* non-crystalline HfO$_2$, lithium at the hafnium position (Li$_\text{Hf}$): HSE06 hybrid DFT (remark: this method failed its lab check; a learned potential made the glass) standard deviation of the (-1/-2) charge transition level above the VBM across sites 0.16 eV, standard deviation of the (-2/-3) charge transition level above the VBM across sites 0.20 eV, standard deviation of the (-1/-3) charge transition level above the VBM across sites 0.12 eV